Compound	Space group	Functional	CIE L*	CIE a*	Yellowness (b*)	CIE 1976 a,b chroma
Al4 Au1 Si3 Sr2	#115	r²SCAN	79	2	-1	2
Ca1 In1 Ir1 Sn1	#12	r²SCAN	74	1	3	3
Al3 Pt1 Zr3	#63	r²SCAN	76	0.00	5	5
Ga1 N1 Sr2	#62	r2SCAN+rVV10	56	-3	-8	8